First-principles data

| compound | space group | functional | result |
|---|---|---|---|
| orthorhombic Ta$_{2}$Al$_{3}$Co$_{3}$ | C222, orthorhombic | DFT (PBEsol) | volume of the conventional unit cell 216.5 Å³; number of formula units Z 2 |
| Ge2N2O | Cc | SevenNet-0 (machine-learned potential) | volume of the unit cell (20 atoms) 274.8 Å³; volume per atom 13.74 Å³ |
| tetragonal IrZn$_{4}$ | I4/m, tetragonal | r2SCAN meta-GGA | volume of the unit cell (Z = 2) 137.8 Å³; volume per atom 13.78 Å³ |
| LaBiO2 | R-3m | r2SCAN meta-GGA | volume of the unit cell (hexagonal axes, Z = 3) 253.2 Å³ |
| orthorhombic MoZn$_{5}$ | Cmmm, orthorhombic | HSE06 hybrid DFT | unit cell volume (Z = 2) 173.4 Å³ |
| LaAgCdAs2 | P3m1 | r²SCAN+rVV10 | volume of the conventional unit cell 119.8 Å³; number of atoms in the cell 5; volume per atom 23.95 Å³ |
| trigonal CsAu$_{3}$S$_{2}$ | P$\bar{3}$m1, trigonal | SevenNet-0 (machine-learned potential) | cell volume V 197.1 Å³; number of formula units Z 1 |
| rhombohedral Hf$_{7}$B$_{4}$N$_{5}$ | R$\bar{3}$m, rhombohedral | DFT (PBE) | unit cell volume (hexagonal axes) 533.3 Å³; number of atoms in the cell 48 |
| monoclinic Ni$_{3}$S | C2/m, monoclinic | DFT (PBEsol) | volume of the conventional unit cell 183.0 Å³; number of atoms in the cell 16 |
| rocksalt TbN | - | optB86b-vdW | volume of the unit cell (8 atoms) 118.8 Å³; volume per atom 14.85 Å³ |
| rhombohedral PbMo$_{6}$S$_{8}$ | R$\bar{3}$, rhombohedral | r2SCAN meta-GGA | unit-cell volume (hexagonal axes) 865.8 Å³; number of formula units Z 3 |
| tetragonal RuNiIr | I4mm, tetragonal | r²SCAN+rVV10 | unit cell volume (Z = 2) 76.35 Å³ |